Computed values

Within DFT-r2SCAN, MgSn(PO4)2 (space group C2/m) is found to have an electron density of states mass of 0.58 m_e, an effective density of conduction states at 300 K of 1.1e+19 per cm³, a distance to the next conduction band of 4.01 eV, a hole mass of 2.6 m_e, a hole density of states mass of 4.0 m_e and an effective density of valence states at 300 K of 2e+20 per cm³. Within DFT-r2SCAN, BaVSbO6 (space group P-31c) is found to have an electron density of states mass of 1.8 m_e, an effective density of conduction states at 300 K of 6.1e+19 per cm³, a distance to the next conduction band of 0.00 eV, a hole mass of 4.8 m_e, a hole density of states mass of 5.9 m_e and an effective density of valence states at 300 K of 3.6e+20 per cm³. Within r²SCAN+rVV10, BaCaAuSb (space group F4̄3m, no. 216) is found to have an electron density of states mass of 1.1 m_e, an effective density of conduction states at 300 K of 2.8e+19 per cm³, a distance to the next conduction band of 0.83 eV, a hole mass of 0.29 m_e, a hole density of states mass of 1.5 m_e and an effective density of valence states at 300 K of 4.5e+19 per cm³. Within DFT-r2SCAN, KAgHF₆ (space group P1, no. 1) is found to have an electron density of states mass of 21 m_e, an effective density of conduction states at 300 K of 2.4e+21 per cm³, a distance to the next conduction band of its spin of 0.72 eV, a hole density of states mass of 21 m_e, an effective density of valence states at 300 K of 2.5e+21 per cm³ and a distance to the next valence band of its spin of 0.13 eV. CsAgHfSe₃ (space group P2₁/m, no. 11) was studied in r²SCAN+rVV10, where its electron density of states mass equals 1.3 m_e, its effective density of conduction states at 300 K equals 3.7e+19 per cm³, its distance to the next conduction band equals 0.22 eV, its hole mass equals 0.73 m_e, its hole density of states mass equals 1.4 m_e and its effective density of valence states at 300 K equals 4e+19 per cm³. In₂Ga₃As₃S₃ (space group Pmm2, no. 25) was studied in r²SCAN+rVV10, where its electron density of states mass equals 0.13 m_e, its effective density of conduction states at 300 K equals 1.2e+18 per cm³, its distance to the next conduction band equals 0.83 eV, its hole mass equals 1.1 m_e, its hole density of states mass equals 2.1 m_e and its effective density of valence states at 300 K equals 7.4e+19 per cm³. Within DFT-r2SCAN, CaTaAsO6 (space group P-31c) is found to have an electron density of states mass of 1.1 m_e, an effective density of conduction states at 300 K of 2.8e+19 per cm³, a distance to the next conduction band of 0.03 eV, a hole mass of 6.1 m_e, a hole density of states mass of 13 m_e and an effective density of valence states at 300 K of 1.2e+21 per cm³. Within r²SCAN+U, BiCrGeO₆ (space group P4₂nm, no. 102) is found to have an electron density of states mass of 0.33 m_e, an effective density of conduction states at 300 K of 4.7e+18 per cm³, a distance to the next conduction band of its spin of 0.99 eV, a hole mass of 4.8 m_e, a hole density of states mass of 6.1 m_e and an effective density of valence states at 300 K of 3.8e+20 per cm³.